Simulation summary

DFT-r2SCAN predicts that platinum boride (Pt₂B) (space group #194) has a unit cell volume (6 atoms) of 76.74 Å³.
PBE+D3(BJ) predicts that AlBNP (space group P-6m2) has a unit cell volume (Z = 1) of 56.04 Å³.
DFT-r2SCAN gives lanthanum bismuth telluride (La₂BiTe) (space group #59) a unit cell volume of 285.0 Å³ and a number of atoms in the cell of 8.
DFT-r2SCAN predicts that strontium palladium antimonide (Sr₂PdSb) (space group #225) has a unit cell volume of 465.4 Å³ and a number of atoms in the cell of 16.
SevenNet-l3i5 (machine-learned potential) gives IrCoGeSi (space group #4) a unit cell volume (Z = 2) of 107.3 Å³.
DFT-PBE predicts that scacchite (manganese dichloride) (space group #166) has a unit cell volume (hexagonal axes, 9 atoms) of 240.4 Å³.
PET-OMAD-S (machine-learned potential) gives ZnWSe4 (space group P2/c) a unit cell volume (Z = 2) of 262.1 Å³ and a volume per atom of 21.84 Å³.
rev-vdW-DF2 gives CoTiO₃ (cobalt metatitanate) (space group #148) a unit cell volume (hexagonal axes, Z = 6) of 304.2 Å³.
DFT-r2SCAN predicts that SrGeTeO₆ (space group #149) has a unit cell volume (Z = 1) of 121.5 Å³.
PW91 gives GaP (gallium(III) phosphide) (space group #187) a unit cell volume (Z = 1) of 36.27 Å³ and a volume per atom of 18.14 Å³.
DFT-r2SCAN gives molybdenum aluminum oxide (MoAlO₄) (space group #65) a unit cell volume (12 atoms) of 118.2 Å³.
DFT-PBEsol gives NaVO₂S (space group #123) a unit cell volume (5 atoms) of 65.12 Å³.
DFT-r2SCAN predicts that VBe₈Si₇As₁₂P₄ (space group #1) has a unit cell volume of 591.7 Å³ and a number of atoms in the cell of 32.
DFT-PBE gives Cd2BeS2Se (space group P3m1) a unit cell volume (Z = 1) of 138.1 Å³ and a volume per atom of 23.02 Å³.
r2SCAN+U+rVV10 predicts that MgTiTeCl₃ (space group #156) has a unit cell volume (12 atoms) of 292.0 Å³.
DFT-r2SCAN gives barium indium nitride (Ba₃InN₃) (space group #129) a unit cell volume of 366.0 Å³ and a number of atoms in the cell of 14.
DFT-r2SCAN gives LuPd₄In intermetallic (space group #216) a unit cell volume (24 atoms) of 422.1 Å³ and a volume per atom of 17.59 Å³.
DFT-PBEsol gives Sr₂La₄Pd₃Pt₃ intermetallic (space group #139) a unit cell volume of 574.9 Å³ and a number of formula units Z of 2.
DFT-r2SCAN predicts that NaY2PS2 (space group P-3m1) has a unit cell volume (6 atoms) of 137.0 Å³.
DFT-r2SCAN gives B2 nickel titanium (space group #221) a unit cell volume (2 atoms) of 26.75 Å³.
DFT-r2SCAN predicts that cooperite (platinum monosulfide) has a unit cell volume (Z = 2) of 74.68 Å³.
r2SCAN+U predicts that sodium cobalt aluminum fluoride (NaCoAlF₆) (space group #146) has a unit cell volume (hexagonal axes, Z = 3) of 319.1 Å³.
DFT-r2SCAN predicts that AgZn₂AlSO₃ (space group #8) has a unit cell volume (Z = 2) of 221.1 Å³ and a volume per atom of 13.82 Å³.
DFT-r2SCAN predicts that NbMo₃ intermetallic (space group #71) has a unit cell volume of 129.3 Å³, a number of formula units Z of 2 and a volume per atom of 16.16 Å³.